Simulation summary

According to PET-OMat-S+D3(BJ) (machine-learned potential), a 2D form of monoclinic BiRhBr6 in C2 (2-layer) has a cleavage energy Ecl of 0.21 J m⁻². According to DFT (r2SCAN), tetragonal Rh2HfAl in P4/mmm has a volume-normalized absorption cross section of a small nanosphere in water (400–700 nm) of 15 μm²/μm³ and a volume-normalized absorption cross section of a small nanosphere in water (700–1350 nm) of 5.9 μm²/μm³. According to DFT (PBEsol), orthorhombic SrAg2GeS4 in Pmn2_1 has an average electron effective mass of 0.20 m₀. According to DFT (PBEsol), tetragonal Al5P2As3 in I-4m2 (biaxially strained by -2% in the (110) plane) (remark: doubtful) has a total (electronic + ionic) dielectric constant of 11.0.